formula  space group  method  bulk over shear modulus  longitudinal sound speed [km/s]  transverse sound speed [km/s]  mean sound speed [km/s]  Debye temperature [K]  minimum lattice thermal conductivity [W/(m K)]
triclinic CrGaMn<sub>2</sub>O<sub>6</sub>  P1  r2SCAN+U  2.68  7.50  3.74  4.20  581  1.8